Simulation summary

Tl3Ce2MnSe6 in C2/m; r2SCAN+rVV10; minimum manganese–selenium bond distance d_min 2.77 Å; minimum cerium–selenium bond distance d_min 2.90 Å; minimum thallium–selenium bond distance d_min 3.26 Å
LaMgZn2In in I-4m2; r²SCAN; d_NN(Zn–Zn) 2.43 Å; minimum magnesium–zinc bond distance d_min 2.76 Å; minimum zinc–indium bond distance d_min 2.76 Å; minimum lanthanum–zinc bond distance d_min 3.36 Å
La3Sb2Te in P-3m1; r2SCAN+rVV10; minimum lanthanum–antimony bond distance d_min 3.20 Å; minimum lanthanum–tellurium bond distance d_min 3.30 Å
BBeLiO3 in #2; r²SCAN; minimum boron–oxygen bond distance d_min 1.35 Å; minimum beryllium–oxygen bond distance d_min 1.57 Å; minimum lithium–oxygen bond distance d_min 1.87 Å
LaNiRhSi2 in #129; r²SCAN; minimum nickel–silicon bond distance d_min 2.37 Å; minimum rhodium–silicon bond distance d_min 2.42 Å; minimum lanthanum–silicon bond distance d_min 3.12 Å
C16H10Br12 in P-1; r2SCAN+rVV10; minimum carbon–hydrogen bond distance d_min 1.08 Å; d_NN(C–C) 1.34 Å; minimum carbon–bromine bond distance d_min 1.86 Å
BaMg2Zn in #63; r²SCAN; minimum magnesium–zinc bond distance d_min 2.81 Å; minimum barium–zinc bond distance d_min 3.43 Å
Cl9Li2NpRb3 in #164; r2SCAN+rVV10; minimum lithium–chlorine bond distance d_min 2.33 Å; minimum neptunium–chlorine bond distance d_min 2.59 Å; minimum rubidium–chlorine bond distance d_min 3.34 Å
SrZnPBr in R-3m; r2SCAN+rVV10; minimum zinc–phosphorus bond distance d_min 2.48 Å; minimum strontium–bromine bond distance d_min 2.98 Å
Ba3O9PuTi2 in #164; r²SCAN; minimum titanium–oxygen bond distance d_min 1.96 Å; minimum plutonium–oxygen bond distance d_min 2.20 Å; minimum barium–oxygen bond distance d_min 2.84 Å
Ti7Nb3 in Immm; r²SCAN; minimum titanium–niobium bond distance d_min 2.67 Å; d_NN(Ti–Ti) 2.77 Å
KCmS4 in #125; r²SCAN; d_NN(S–S) 2.10 Å; shortest Cm–S bond length 2.91 Å; minimum potassium–sulfur bond distance d_min 3.32 Å
neodymium pentaphosphate in #53; r²SCAN; minimum phosphorus–oxygen bond distance d_min 1.46 Å; minimum neodymium–oxygen bond distance d_min 2.41 Å
niobium oxytrifluoride in #19; r²SCAN; minimum niobium–oxygen bond distance d_min 1.80 Å; minimum niobium–fluorine bond distance d_min 1.86 Å
BaGeIrSn in #129; r²SCAN; minimum iridium–germanium bond distance d_min 2.46 Å; d_NN(Sn–Sn) 2.98 Å; minimum barium–germanium bond distance d_min 3.42 Å
Mo5PtTa6 in #71; r²SCAN; minimum tantalum–molybdenum bond distance d_min 2.76 Å; minimum tantalum–platinum bond distance d_min 2.81 Å
Br9Cs3Ge2 in #156; r2SCAN+rVV10; minimum germanium–bromine bond distance d_min 2.49 Å; minimum cesium–bromine bond distance d_min 3.76 Å
La3Rh4Al7 in C2/m; r²SCAN; minimum rhodium–aluminum bond distance d_min 2.47 Å; minimum lanthanum–rhodium bond distance d_min 2.89 Å
V3W3Cr in P-1; r²SCAN; minimum tungsten–chromium bond distance d_min 2.56 Å; minimum vanadium–chromium bond distance d_min 2.59 Å; minimum vanadium–tungsten bond distance d_min 2.60 Å
PdSnTi in #194; r²SCAN; minimum palladium–tin bond distance d_min 2.64 Å; d_NN(Ti–Ti) 2.94 Å
AcIn2Mg2 in #139; r²SCAN; d_NN(In–In) 2.83 Å; minimum magnesium–indium bond distance d_min 2.92 Å; minimum actinium–indium bond distance d_min 3.63 Å
Ti2NbB6 in P6/mmm; r²SCAN; d_NN(B–B) 1.73 Å; minimum titanium–boron bond distance d_min 2.39 Å; minimum niobium–boron bond distance d_min 2.41 Å
Li2MnS4Sn in #33; r²SCAN; minimum tin–sulfur bond distance d_min 2.40 Å; minimum manganese–sulfur bond distance d_min 2.41 Å; minimum lithium–sulfur bond distance d_min 2.42 Å
Co2Ga5Sc4 in #10; r²SCAN; d_NN(Co–Co) 2.37 Å; minimum cobalt–gallium bond distance d_min 2.58 Å; minimum scandium–cobalt bond distance d_min 2.62 Å; d_NN(Ga–Ga) 2.64 Å